Computed values

Within r²SCAN+U, NaVH3BP2O10 (C2/c) is found to have a largest sphere-integrated spin magnetisation of 1.56 Bohr magnetons, a splitting between spin-up and spin-down bands averaged over the top 1 eV of filled states of 0.008 eV, a mean spin splitting ⟨ΔEs⟩ of the empty bands (lowest 1 eV) of 0.002 eV and a min E(other magnetic orders) − min E(altermagnetic orders) of 0.0 meV per magnetic atom.
Within r²SCAN+rVV10, CmHAt2 (P63/mmc, no. 194) is found to have a largest sphere-integrated spin magnetisation of 6.44 Bohr magnetons.
the titanium phosphide TiP4 (C2/c, no. 15) was studied in r²SCAN, where its largest sphere-integrated spin magnetisation equals 0.57 Bohr magnetons.
intermetallic Ti5RhPd4 (P4/mmm, no. 123) was studied in r²SCAN, where its largest sphere-integrated spin magnetisation equals 0.65 Bohr magnetons.
Ni2Cu (I4/mmm) was studied in r²SCAN, where its largest sphere-integrated spin magnetisation equals 0.72 Bohr magnetons.
Within r²SCAN+rVV10, Cs3Sc2USe6 (C2/m) is found to have a largest sphere-integrated spin magnetisation of 2.62 Bohr magnetons.
Within r²SCAN, intermetallic Y6Fe2Zn (Immm, no. 71) is found to have a largest sphere-integrated spin magnetisation of 2.41 Bohr magnetons.
Within r²SCAN+U, CaMn2O2(PO4)2 (Fddd) is found to have a largest sphere-integrated spin magnetisation of 2.28 Bohr magnetons, a splitting between spin-up and spin-down bands averaged over the top 1 eV of filled states of 0.052 eV, a mean spin splitting ⟨ΔEs⟩ of the empty bands (lowest 1 eV) of 0.090 eV and a min E(other magnetic orders) − min E(altermagnetic orders) of 0.2 meV per magnetic atom.
Within r²SCAN+U+rVV10, RbMnBr3 (P63cm) is found to have a largest sphere-integrated spin magnetisation of 4.53 Bohr magnetons, a splitting between spin-up and spin-down bands averaged over the top 1 eV of filled states of 0.005 eV, a mean spin splitting ⟨ΔEs⟩ of the empty bands (lowest 1 eV) of 0.004 eV and a min E(other magnetic orders) − min E(altermagnetic orders) of 0.0 meV per magnetic atom. When RbMnBr3 (CsNiCl3 type, P63/mmc) is measured, the ordered moment is 3.6 μB (for Mn, extrapolated to 0 K, neutron diffraction).